Q: What does MACE-MPA-0 (machine-learned potential) give for the Th-Hg compound ThHg₂ in P6₃/mmc (remark: doubtful: it relaxed to a cell whose proportions differ from the given one's by over 8%)?
A: The volume of the conventional unit cell (Z = 2) is 154.0 Å³.

Q: What does PBEsol give for magnesium hafnium nitride (MgHfN₂) in P3m1?
A: The volume of the unit cell is 49.04 Å³ and the number of atoms in the cell is 4.

Q: What does rev-vdW-DF2 give for V₄SSe₆Te in Cm?
A: The unit cell volume (24 atoms) is 489.3 Å³.

Task: estimate the r²SCAN result for TcLi₄₈O₂₂N in Pm.
Answer: unit cell volume 576.0 Å³ and number of formula units Z 1

Q: What does PET-OMat-S (machine-learned potential) give for ZnPb₃SSe₃ in R3m?
A: The conventional cell volume (hexagonal axes, Z = 3) is 786.9 Å³ and the volume per atom is 32.79 Å³.

Task: estimate the HSE06 result for calcium manganese bismuth oxide (Ca₃MnBi₂O₉) in P3̄m1.
Answer: cell volume 205.6 Å³ and number of formula units Z 1

Q: What does PBEsol give for lutetium orthotantalate (LuTaO₄) in P4̄m2?
A: The unit cell volume (6 atoms) is 66.07 Å³.

Task: estimate the OFR2 result for BaYPt2 in P4/mmm.
Answer: volume of the conventional unit cell 94.70 Å³ and number of atoms in the cell 4

Q: What does r²SCAN give for Sc2InS in R-3m?
A: The unit cell volume (hexagonal axes) is 250.4 Å³ and the number of formula units Z is 3.

Q: What does PBEsol give for Li2C2N2TeSe in P3m1?
A: The unit cell volume is 412.1 Å³ and the number of formula units Z is 2.

Task: estimate the PBE result for holmium iridium beryllium silicide (HoIr₂BeSi) in I4mm.
Answer: volume of the unit cell (10 atoms) 157.0 Å³

Task: estimate the r²SCAN result for Ga3Al2B3P8 in P222.
Answer: volume of the conventional unit cell (16 atoms) 269.1 Å³